At the r2SCAN meta-GGA level, K2ZrH6 (space group Ama2) shows a bulk modulus B0 of 35 GPa. According to r2SCAN meta-GGA, SrNi12B6 (space group R-3m) has a vibrational Helmholtz energy A_vib at 50 K of 56 meV atom⁻¹, a vibrational Helmholtz energy A_vib at 100 K of 55 meV atom⁻¹, a vibrational Helmholtz energy A_vib at 200 K of 45 meV atom⁻¹, a vibrational Helmholtz energy A_vib at 298 K of 27 meV atom⁻¹, a vibrational Helmholtz energy A_vib at 600 K of -67 meV atom⁻¹ and a vibrational Helmholtz energy A_vib at 1000 K of -248 meV atom⁻¹. At the r2SCAN meta-GGA level, Y3MgAl8 (space group P3m1) shows a resistivity–mean free path product along the worst axis of 20.9 ×10⁻¹⁶ Ω m². Measurements on CaLa2S4 (I-43d) find a thermal conductivity of 1.7 W/(m K). Measurements on CaLa2S4 (cubic, I-43d) find a thermal conductivity of 1.7 W/(m K) (300 K). At the r2SCAN meta-GGA level, CaLa2S4 (space group I-42d) (for T = 300 K) shows a lattice thermal conductivity κL in the a direction of 1.7 W/(m K), a lattice thermal conductivity along [010] of 1.7 W/(m K) and a κ_lat (c axis) of 1.6 W/(m K). At the PBEsol+DMFT level, Sc2MnCdC (space group P4/mmm) (remark: not the ground state) shows a max. long-lived d moment (PM state) of 1.191 μ_B, a maximum short-time (τ = 0) d-shell moment of 2.226 μ_B and a QP mass enhancement of 1.854. According to r2SCAN+rVV10, Hg2P2Se6 (space group C2/c) has a ΔHf of -0.19 eV atom⁻¹. At the r2SCAN meta-GGA level, SrRu2Al9 (space group P6/mmm) shows a magnitude of CQ(Ru) of 47.7 MHz and a max. NQR freq. (Ru) of 14.3 MHz. At the r2SCAN meta-GGA level, the 99Ru Mössbauer spectrum of La5RuSi2 (space group Pbam) shows a Ru isomer shift relative to Ru metal of 0.30 mm/s, a Ru quadrupole coupling constant of 1.02 mm/s, an electric field gradient Vzz at Ru of 13.1 ×10²¹ V/m² and an electric field gradient asymmetry η at the ruthenium nucleus of 0.71. At the r2SCAN meta-GGA level, Li6Au3In (space group P21/m) shows a modulus of rigidity (G) of 19 GPa and a Young's modulus of elasticity of 49 GPa. At the r2SCAN meta-GGA level, Hg2OCl (space group C2/c) (for T = 300 K) shows a lattice heat conductivity of 1.1 W/(m K), an isotopically pure lattice thermal conductivity of 1.1 W/(m K), a phonon thermal conductivity for a grain size of 100 nm of 0.87 W/(m K), a phonon thermal diffusivity Dph of 0.60 mm²/s, a heat capacity at constant volume (Cv) of 1.83 MJ/(m³ K) and a heat-capacity-weighted mean anharmonic linewidth relative to frequency (%) of 4.7. At the r2SCAN meta-GGA level, La6CoRu2Au (space group R3) shows a Bader volume averaged over La sites of 28.7 Å³, a Bader volume averaged over Co sites of 24.7 Å³, a Bader volume averaged over Ru sites of 31.4 Å³ and a Bader volume averaged over Au sites of 34.1 Å³. According to r2SCAN meta-GGA, Au4Sb (space group Imma) has a colour parameter L* of 84, a CIE a* of -2, a yellowness (b*) of 2 and a chroma (C*ab) of 3. According to r2SCAN meta-GGA, MgCoPd6 (space group P4/mmm) has a D(EF) of 1.02 per eV per atom. At the HSE06 + SOC level, wurtzite CdSe shows an intrinsic electrical conductivity divided by the relaxation time at 900 K of 0.00060 ×10¹⁸ per Ω m s. According to r2SCAN+rVV10, C16H17ClO6 (space group C2) has an E_above_hull of 221 meV atom⁻¹, an atomisation energy per atom of 4.87 eV atom⁻¹ and a volumetric mass density of 1.52 g/cm3. At the r2SCAN with HSE06 band edges level, a cesium vacancy in NH4CsF2 (space group Pnma) (chemical potentials set by the host's decomposition products) (remark: further charges may be stable) shows a formation energy E_f of the defect with charge -1 for a Fermi level at the top of the valence band of 5.61 eV. According to HSE06 hybrid DFT, an iron atom occupying a silicon site in amorphous ZrSiO (atomic ratio Zr:Si:O = 16.7:16.7:66.7) (average over sites) (remark: this method failed its lab check; a learned potential made the glass) has a Hubbard correlation energy U_eff of the center with charge -1 of 2.23 eV. According to r2SCAN meta-GGA, the (100) face of Lu3Mg2GaGe2O12 (space group I41/acd) (remark: may be polar) has a surface energy σ of 1.82 J m⁻². At the r2SCAN meta-GGA level, VNi7 (space group P-6m2) shows a net magnetization of 0.20 T and a spin polarization ratio at the Fermi level of -69 %. According to r2SCAN meta-GGA, Ca2LaZn6 (space group P6/mmm) has a C11 of 96.6 GPa, a C12 of 42.0 GPa, a C13 of 38.3 GPa, a C33 of 48.1 GPa and a C44 of 22.3 GPa. According to r2SCAN+rVV10, hexagonal Nb4AlC3(0001)/rock-salt NbN(100) has a work of separation of 3.03 J m⁻², a shortest interatomic distance across the interface of 2.16 Å and a CPD of 1.36 eV. According to r2SCAN+rVV10 with HSE06 band edges, a sulfur vacancy in RbKS (space group Pnma) (remark: further charges may be stable) has an E(2+/1+) - E_VBM of 1.12 eV, an E_CBM - E(2+/1+) of 2.29 eV, an E(1+/0) - E_VBM of 2.60 eV and a donor ionization energy (1+/0) of 0.81 eV. At the r2SCAN + SOC level, Hf2ZrSe6 (space group C2/m) shows a valence-band spin-orbit splitting ΔSO of 0.51 eV, a SOC-induced valence-band spin splitting of 0.00 meV, a valence-band spin-splitting strength αv of 0.00 eV Å, a conduction-band spin splitting of 0.00 meV and a SOC-induced spin-splitting parameter α (conduction band) of 0.00 eV Å. At the r2SCAN + SOC level, n-type carriers in beta-Hg(IO3)2 shows a S (900 K, doping 1e+18 cm⁻³) of -728 μV K⁻¹, a S (900 K, doping 1e+19 cm⁻³) of -530 μV K⁻¹, a S (900 K, doping 1e+20 cm⁻³) of -333 μV K⁻¹ and a S (900 K, doping 1e+21 cm⁻³) of -148 μV K⁻¹. According to r2SCAN+U, Zn2VO4 (space group C2/m) has an effective electron mass at 8° to the ab-plane normal of 2.2 m_0, a b-axis electron effective mass of 3.4 m_0 and an effective mass mn* for electrons 8° away from the a axis of 14 m_0. According to r2SCAN meta-GGA, In4P6N12S (space group Cm) (remark: signs depend on the cell's orientation) has a frequency-doubling coefficient d33 of 9.67 pm/V, a frequency-doubling coefficient d31 of 9.62 pm/V, a frequency-doubling coefficient d11 of 7.48 pm/V, a frequency-doubling coefficient d13 of 4.79 pm/V, a frequency-doubling coefficient d32 of 3.88 pm/V and a frequency-doubling coefficient d12 of -2.70 pm/V. At the r2SCAN+rVV10 level, Cs6Ag2Br3Cl (space group C2/m) shows a ΔHf of -1.30 eV atom⁻¹. At the r2SCAN meta-GGA level, AlSbO4 (space group Cmmm) (for T = 600 K) shows a median free path of the heat carriers of 24 nm, a median velocity of the phonons responsible for heat conduction of 4.5 km/s and a median τ of heat-carrying phonons of 4.8 ps. At the r2SCAN meta-GGA level, MgSc2Se4 spinel (for T = 300 K) shows a frequency below which phonons contribute 50% of κL of 40 1/cm and a frequency below which phonons contribute 90% of κL of 105 1/cm. At the r2SCAN meta-GGA level, the (010) surface of CaNi2Al8 (space group Pbam) (ending in Al over CaAl) shows a surface energy σ of 1.12 J m⁻². At the r2SCAN+rVV10 level, RbTl2IrBr6 (space group Pmmn) shows a n(Rb 4p) per atom summed over filled states of 6.0, a normalized first moment of the occupied Rb 4p projected density of states about the VBM of -10.74 eV, a n(Tl 6s) per atom summed over filled states of 2.0, a normalized first moment of the occupied Tl 6s projected density of states about the VBM of -4.12 eV, a n(Tl 6p) per atom summed over filled states of 0.8 and a n(Ir 5d) per atom summed over filled states of 7.6. At the r2SCAN meta-GGA level, Sr2AuGe2Si (space group Fmmm) shows a ΔHf of -0.71 eV atom⁻¹.